TiV₂Pd in P4₂/mmc, no. 131
functional: r2SCAN
remark: metallic, and in good metals electrons carry most of the heat
Pugh ratio (K/G): 1.98
longitudinal wave speed c_L: 5.79 km/s
shear sound velocity: 3.18 km/s
mean sound speed: 3.54 km/s
Debye temperature: 432 K
minimal lattice thermal conductivity (k_min): 1.1 W/(m·K)

C₉H₆DyN₃O₇ in P1̄, no. 2
functional: r2SCAN+rVV10
Pugh ratio (K/G): 2.11
longitudinal wave speed c_L: 4.38 km/s
shear sound velocity: 2.36 km/s
mean sound speed: 2.63 km/s
Debye temperature: 363 K
minimal lattice thermal conductivity (k_min): 1.1 W/(m·K)